According to DFT-r2SCAN, tetragonal LiMn$_{2}$SnN (space group P4/mmm, No. 123) has a volume of the conventional unit cell of 67.15 Å³, a number of formula units Z of 1 and a volume per atom of 13.43 Å³.
According to MACE-MPA-0 (machine-learned potential), orthorhombic AgSb (space group Cmcm, No. 63) has a volume of the conventional unit cell of 188.0 Å³ and a number of formula units Z of 4.
At the DFT-PBEsol level, orthorhombic Cd$_{3}$Se$_{2}$Te (space group Imm2, No. 44) shows a volume of the conventional unit cell of 361.4 Å³ and a number of atoms in the cell of 12.
According to DFT-r2SCAN, triclinic Mo$_{3}$BN$_{5}$ (space group P1, No. 1) has a volume of the conventional unit cell of 590.2 Å³, a number of atoms in the cell of 54 and a volume per atom of 10.93 Å³.
According to DFT-PBEsol, cubic Sr$_{2}$CrTiO$_{6}$ (space group Fm$\bar{3}$m, No. 225) has a volume of the conventional unit cell of 453.9 Å³ and a number of atoms in the cell of 40.
At the DFT-r2SCAN level, monoclinic PbSi$_{3}$C$_{3}$Sn (space group Pm, No. 6) shows a volume of the conventional unit cell of 257.5 Å³ and a number of atoms in the cell of 16.
At the DFT-PBEsol level, rhombohedral LiWO$_{2}$ (space group R$\bar{3}$m, No. 166) shows a volume of the conventional unit cell (hexagonal axes) of 107.2 Å³ and a number of atoms in the cell of 12.
According to DFT-HSE06, trigonal SrAlSiH (space group P3m1, No. 156) has a volume of the conventional unit cell (4 atoms) of 76.11 Å³.
At the DFT-PBEsol level, orthorhombic FrCuO$_{2}$ (space group Cmcm, No. 63) shows a volume of the conventional unit cell of 357.9 Å³ and a number of atoms in the cell of 16.
According to DFT-r2SCAN, rhombohedral BaAu$_{4}$Sb$_{2}$ (space group R$\bar{3}$m, No. 166) has a volume of the conventional unit cell (hexagonal axes, Z = 3) of 519.3 Å³.
According to DFT-HSE06, orthorhombic Zn(NH$_{2}$)F (space group P2$_{1}$2$_{1}$2$_{1}$, No. 19) has a volume of the conventional unit cell (Z = 4) of 233.2 Å³ and a volume per atom of 11.66 Å³.
According to DFT-r2SCAN, rhombohedral Rb$_{2}$Ta$_{3}$MoO$_{12}$ (space group R$\bar{3}$m, No. 166) has a volume of the conventional unit cell (hexagonal axes) of 848.3 Å³ and a number of formula units Z of 3.
According to DFT-PBEsol, monoclinic PdNi$_{3}$SiGe$_{3}$ (space group Pm, No. 6) has a volume of the conventional unit cell of 107.9 Å³ and a number of formula units Z of 1.
At the mBEEF level, orthorhombic MgRhZn (space group Imma, No. 74) shows a volume of the conventional unit cell (Z = 4) of 185.7 Å³.
At the DFT-r2SCAN level, ZrAu4 (space group I4/m) shows a volume of the conventional unit cell of 180.4 Å³ and a number of formula units Z of 2.
At the DFT-PBE level, cubic Li$_{4}$Ru$_{7}$As$_{6}$ (space group Im$\bar{3}$m, No. 229) shows a volume of the conventional unit cell of 514.1 Å³, a number of atoms in the cell of 34 and a volume per atom of 15.12 Å³.